Calculated properties

We ran r2SCAN+rVV10 on Mn2O6SbSc double perovskite and found that its cell volume is 222.0 Å³ and its number of atoms in the cell is 20.
We ran GGA-PBEsol on As2BaCr2 (I4/mmm) (remark: not the ground state) and found that its cell volume is 206.7 Å³, its number of formula units Z is 2 and its volume per atom is 20.67 Å³.
When magnesium wolframate (F-43m) is calculated with GGA-PBE, the cell volume (Z = 4) is 642.5 Å³ and the volume per atom is 26.77 Å³.
When CaCdO5Sr3 (Cm) is calculated with GGA-PBEsol, the cell volume is 308.6 Å³ and the number of atoms in the cell is 20.
When AlCl4Sb2Te2 (P-1) is calculated with r2SCAN+rVV10, the cell volume is 2203 Å³ and the number of formula units Z is 8.
We ran GGA-PBE on rock-salt BaSe (Fm-3m) and found that its cell volume is 295.0 Å³ and its number of atoms in the cell is 8.
When CsRbK2Pt2Te4 (C2) is calculated with r²SCAN, the cell volume (20 atoms) is 703.3 Å³ and the volume per atom is 35.17 Å³.
We ran MS2 on Au3Ir (Pm-3m) and found that its cell volume (4 atoms) is 65.20 Å³ and its volume per atom is 16.30 Å³.
When Sc2InAl3N6 (P-3m1) is calculated with HSE, the cell volume (12 atoms) is 119.7 Å³.
We ran PET-OMat-S (machine-learned potential) on CoNiRuSi6 (Imm2) and found that its cell volume is 248.9 Å³ and its number of formula units Z is 2.
When ordered SrS0.25Se0.75 (P4/mmm) is calculated with DFT-LDA, the cell volume (8 atoms) is 224.1 Å³ and the volume per atom is 28.02 Å³.
We ran HSE on AlC3W8 (P422) and found that its cell volume (12 atoms) is 151.1 Å³.
When CoHSe2 (Cmcm) is calculated with PET-OMat-S (machine-learned potential), the cell volume (Z = 4) is 268.4 Å³.
We ran r2SCAN+rVV10 on SeSiSr4Te (Cc) and found that its cell volume (Z = 4) is 899.6 Å³.
When Ni2P2Zr (P-3m1) is calculated with PET-OMAD-S (machine-learned potential), the cell volume (Z = 1) is 70.20 Å³ and the volume per atom is 14.04 Å³.
We ran r²SCAN on V4C3 (R-3m) and found that its cell volume (hexagonal axes) is 204.1 Å³, its number of formula units Z is 3 and its volume per atom is 9.720 Å³.
When AuSn (P6/mmm) is calculated with AM05, the cell volume (Z = 3) is 141.0 Å³.
We ran optB88-vdW on MgY2Te4 (R-3m) and found that its cell volume (hexagonal axes) is 679.6 Å³, its number of atoms in the cell is 21 and its volume per atom is 32.36 Å³.
We ran r²SCAN on U3TaN4 (I4/mmm) and found that its cell volume (16 atoms) is 214.7 Å³.
We ran r2SCAN+rVV10 on CPbSiTe (R3m) and found that its cell volume (hexagonal axes) is 319.2 Å³ and its number of formula units Z is 3.
When HfTa4NbC6 (P3m1) is calculated with r²SCAN, the cell volume is 136.0 Å³, the number of atoms in the cell is 12 and the volume per atom is 11.33 Å³.
We ran r²SCAN on Mg6O8Ru (Fm-3m) and found that its cell volume (Z = 4) is 602.4 Å³.
When CrNaS6Sn2 (P-31m) is calculated with r2SCAN+rVV10, the cell volume (Z = 1) is 233.6 Å³.
When PdSn2 (Fm-3m) is calculated with GGA-PBEsol, the cell volume (Z = 4) is 267.6 Å³.